When Ga0.25Ge0.14Se0.61 glass is calculated with r2SCAN+rVV10 (remark: a learned potential made the glass), the phonon contribution to the entropy at 300 K is 4.61 k_B per atom and the zero-point energy (ZPE) is 28.4 meV per atom.
We ran r2SCAN+rVV10 on Ga0.39Ta0.33Hf0.28O1.97 glass (remark: a learned potential made the glass) and found that its phonon contribution to the entropy at 300 K is 2.42 k_B per atom and its zero-point energy (ZPE) is 70.5 meV per atom.
We ran r2SCAN+rVV10 on In0.63Ga0.29Sn0.08O1.54 glass (remark: a learned potential made the glass) and found that its phonon contribution to the entropy at 300 K is 2.56 k_B per atom and its zero-point energy (ZPE) is 63.8 meV per atom.
We ran r2SCAN+rVV10 on Ti0.73Al0.27O1.865 glass (remark: a learned potential made the glass) and found that its phonon contribution to the entropy at 300 K is 1.91 k_B per atom and its zero-point energy (ZPE) is 79.0 meV per atom.
We ran r2SCAN+rVV10 on amorphous As17Te83 (remark: a learned potential made the glass) and found that its phonon contribution to the entropy at 300 K is 6.05 k_B per atom and its zero-point energy (ZPE) is 17.7 meV per atom.
We ran r2SCAN+rVV10 on Hf0.39Al0.36Ti0.25O1.82 glass (remark: a learned potential made the glass) and found that its phonon contribution to the entropy at 300 K is 2.04 k_B per atom and its zero-point energy (ZPE) is 77.3 meV per atom.
We ran DFT (r2SCAN) on non-crystalline Pd–Cu–Ni–P (40 at.% Pd, 20 at.% Cu, 20 at.% Ni and 20 at.% P) (remark: a learned potential made the glass) and found that its phonon contribution to the entropy at 300 K is 4.11 k_B per atom and its zero-point energy (ZPE) is 33.0 meV per atom.
We ran r2SCAN+rVV10 on amorphous Ta80Hf13Si7 oxide (remark: a learned potential made the glass) and found that its phonon contribution to the entropy at 300 K is 2.41 k_B per atom and its zero-point energy (ZPE) is 73.3 meV per atom.
We ran DFT (r2SCAN) on non-crystalline Co0.45Fe0.29Ta0.05B0.21 (remark: a learned potential made the glass) and found that its phonon contribution to the entropy at 300 K is 3.04 k_B per atom and its zero-point energy (ZPE) is 48.6 meV per atom.
When amorphous Si87Al13 oxynitride with 87% N is calculated with r2SCAN+rVV10 (remark: a learned potential made the glass), the phonon contribution to the entropy at 300 K is 1.24 k_B per atom and the zero-point energy (ZPE) is 109 meV per atom.
When amorphous La61Si39 oxide is calculated with r2SCAN+rVV10 (remark: a learned potential made the glass), the phonon contribution to the entropy at 300 K is 2.55 k_B per atom and the zero-point energy (ZPE) is 72.6 meV per atom.
We ran DFT (r2SCAN) on non-crystalline Co0.79Fe0.11Y0.1 (remark: a learned potential made the glass) and found that its phonon contribution to the entropy at 300 K is 3.79 k_B per atom and its zero-point energy (ZPE) is 33.9 meV per atom.
When Ge0.42As0.27Se0.31 glass is calculated with r2SCAN+rVV10 (remark: a learned potential made the glass), the phonon contribution to the entropy at 300 K is 4.58 k_B per atom and the zero-point energy (ZPE) is 28.3 meV per atom.
We ran DFT (r2SCAN) on non-crystalline Fe0.55Ta0.1B0.35 (remark: a learned potential made the glass) and found that its phonon contribution to the entropy at 300 K is 2.68 k_B per atom and its zero-point energy (ZPE) is 58.3 meV per atom.
We ran r2SCAN+rVV10 on Si0.42Al0.31B0.16Mg0.11O1.655 glass (remark: a learned potential made the glass) and found that its phonon contribution to the entropy at 300 K is 1.68 k_B per atom and its zero-point energy (ZPE) is 102 meV per atom.
When Al0.62La0.29Si0.09O1.545 glass is calculated with r2SCAN+rVV10 (remark: a learned potential made the glass), the phonon contribution to the entropy at 300 K is 2.09 k_B per atom and the zero-point energy (ZPE) is 80.9 meV per atom.
We ran r2SCAN+rVV10 on amorphous Si77Mg23 oxynitride with 68% N (remark: a learned potential made the glass) and found that its phonon contribution to the entropy at 300 K is 1.43 k_B per atom and its zero-point energy (ZPE) is 103 meV per atom.
When amorphous Sb34As23Se43 is calculated with r2SCAN+rVV10 (remark: a learned potential made the glass), the phonon contribution to the entropy at 300 K is 5.26 k_B per atom and the zero-point energy (ZPE) is 23.1 meV per atom.
We ran r2SCAN+rVV10 on Si0.41Na0.32Al0.27O1.385 glass (remark: a learned potential made the glass) and found that its phonon contribution to the entropy at 300 K is 2.08 k_B per atom and its zero-point energy (ZPE) is 88.5 meV per atom.
When Si0.3N0.17O0.1H0.43 glass (density 2.040 g/cm³) is calculated with r2SCAN+rVV10 (remark: a learned potential made the glass), the phonon contribution to the entropy at 300 K is 1.24 k_B per atom and the zero-point energy (ZPE) is 157 meV per atom.
When non-crystalline Ni0.63Ti0.21P0.16 is calculated with DFT (r2SCAN) (remark: a learned potential made the glass), the phonon contribution to the entropy at 300 K is 3.45 k_B per atom and the zero-point energy (ZPE) is 39.4 meV per atom.
When amorphous Ge30As7S35Te28 is calculated with r2SCAN+rVV10 (remark: a learned potential made the glass), the phonon contribution to the entropy at 300 K is 4.55 k_B per atom and the zero-point energy (ZPE) is 32.2 meV per atom.
When Ti0.57Hf0.26Ta0.17O2.085 glass is calculated with r2SCAN+rVV10 (remark: a learned potential made the glass), the phonon contribution to the entropy at 300 K is 2.21 k_B per atom and the zero-point energy (ZPE) is 72.7 meV per atom.
We ran r2SCAN+rVV10 on amorphous Hf50La39Zr11 oxynitride with 13% N (remark: a learned potential made the glass) and found that its phonon contribution to the entropy at 300 K is 2.73 k_B per atom and its zero-point energy (ZPE) is 60.4 meV per atom.